DFT results

When SrI2-type EuI2 (300 K) is calculated with r²SCAN+rVV10, the frequency at 50% cumulative lattice thermal conductivity for 100 nm grains is 27 cm^-1 and the frequency at 90% cumulative lattice thermal conductivity for 100 nm grains is 79 cm^-1.
When SnFeMnTa (110) in F-43m (thickness t = 6.4 Å) is calculated with PBEsol+DMFT, the maximum long-time d-shell magnetic moment in the paramagnetic phase is 3.252 μ_B and the max. d-shell μ_inst is 3.458 μ_B.
When VLuNO in P4/mmm is calculated with PET-OMat-S (machine-learned potential), the B0 is 157 GPa.
We ran rev-vdW-DF2 on V2SSe3 in Pmn21 ((001) in-plane biaxial strain of +3%) and found that its spin polarization near EF is 18.47 %, its maximum atom-resolved spin moment is 0.806 μ_B, its elastic strain energy is 13.12 meV/atom and its mean in-plane stress σ∥ (positive = tensile) is 3.540 GPa.